Simulation summary

Compound & Symmetry & Theory & Result \\
\hline
CuPt-ordered InGaP2 & R3m, rhombohedral & GFN1-xTB (tight binding) & unit cell volume (hexagonal axes) 289.4 Å³; number of formula units Z 3 \\
CaCo3As8O16 & P-4n2, tetragonal & r2SCAN+U & unit cell volume (Z = 2) 831.0 Å³ \\
Ag3Sn3Ge2As6 & I-43m, cubic & HSEsol & unit cell volume 1324 Å³; number of atoms in the cell 56; volume per atom 23.65 Å³ \\
cobalt niobium oxide CoNb2O6 & C2/c, monoclinic & r2SCAN+U & unit cell volume 424.4 Å³; number of atoms in the cell 36; volume per atom 11.79 Å³ \\
indium aluminum magnesium oxide InAlMgO4 & R3m, rhombohedral & r2SCAN & unit cell volume (hexagonal axes) 233.9 Å³; number of formula units Z 3 \\
LaZrSbO6 & P312, trigonal & PBE0 & unit cell volume (9 atoms) 130.0 Å³ \\
sodium iron oxide NaFe3O5 & P2_1, monoclinic & PBE & unit cell volume 262.8 Å³; number of atoms in the cell 18 \\
RbK3S3Cl2 & Pmn2_1, orthorhombic & r2SCAN+rVV10 & unit cell volume 521.6 Å³; number of formula units Z 2 \\
lanthanum aluminum gallium germanide La6Al3Ga2Ge & C2, monoclinic & PET-MAD-S 1.6 (machine-learned potential) & unit cell volume (Z = 2) 674.7 Å³ \\
Cu2InGaO4 & P2/m & LDA & unit cell volume (8 atoms) 95.26 Å³ \\
zirconium tungsten molybdenum silicide ZrW2MoSi8 & Pmmm, orthorhombic & PBEsol & unit cell volume 167.9 Å³; number of atoms in the cell 12 \\
hP12-WB2 & P63/mmc & r2SCAN & unit cell volume 109.6 Å³; number of formula units Z 4 \\
LiAg2PO4 & Pmn2_1, orthorhombic & HSE06 & unit cell volume (Z = 2) 202.7 Å³; volume per atom 12.67 Å³ \\
CaFeOSe & P21 & HSE06 & unit cell volume 154.2 Å³; number of atoms in the cell 8; volume per atom 19.27 Å³ \\
Nb2Mo2SeS5 & Pm, monoclinic & PET-OMat-S (machine-learned potential) & unit cell volume (10 atoms) 178.2 Å³; volume per atom 17.82 Å³ \\
magnesium mercury lead telluride MgHg2Pb2Te5 & Imm2, orthorhombic & SevenNet-0+D3(BJ) (machine-learned potential) & unit cell volume (Z = 2) 777.5 Å³ \\
iridium copper nitride IrCuN4 & Cmmm, orthorhombic & vdW-DF & unit cell volume (12 atoms) 131.8 Å³; volume per atom 10.99 Å³ \\
BaLaCoRuO6 & R3 & r2SCAN+U & unit cell volume (hexagonal axes) 382.2 Å³; number of formula units Z 3 \\
calcium lanthanum zirconium oxide CaLa2ZrO6 & R-3, rhombohedral & PBEsol & unit cell volume (hexagonal axes) 439.4 Å³; number of formula units Z 3 \\
intermetallic LaAgAu3 & Imm2, orthorhombic & mBEEF & unit cell volume (Z = 2) 213.9 Å³ \\
SiGe & Cm, monoclinic & PET-MAD-S 1.6 (machine-learned potential) & unit cell volume 428.0 Å³; number of formula units Z 10 \\
iridium nickel silicide Ir5NiSi6 & C2/m, monoclinic & PBEsol & unit cell volume 320.6 Å³; number of atoms in the cell 24 \\
IrBiSe & P213 & PBEsol & unit cell volume 249.7 Å³; number of formula units Z 4 \\
intermetallic HfMnPt2 & P4/mmm, tetragonal & r2SCAN & unit cell volume 64.44 Å³; number of atoms in the cell 4 \\
CsCl-type LaAg & - & LDA & unit cell volume 50.92 Å³; number of formula units Z 1 \\
C4O2Se4 & P2_1/c, monoclinic & rVV10 & unit cell volume 376.5 Å³; number of formula units Z 2 \\
CsTlLa2Th2Ti2O12 & P4mm & r2SCAN & unit cell volume 316.8 Å³; number of formula units Z 1; volume per atom 15.84 Å³ \\
VCl3 & R-3c & PBEsol & unit cell volume (hexagonal axes) 482.9 Å³; number of atoms in the cell 24 \\
intermetallic AgAu3In8 & Pm-3m, cubic & PBEsol & unit cell volume 280.5 Å³; number of formula units Z 1 \\
titanium tin carbide Ti3SnC & Pm-3m, cubic & SG4 & unit cell volume (Z = 1) 74.00 Å³; volume per atom 14.80 Å³ \\
lutetium bismuth telluride LuBiTe3 & R3m, rhombohedral & r2SCAN+rVV10 & unit cell volume (hexagonal axes) 504.5 Å³; number of atoms in the cell 15 \\
InGa2BSb4 & P-4m2, tetragonal & PBEsol & unit cell volume (8 atoms) 216.2 Å³ \\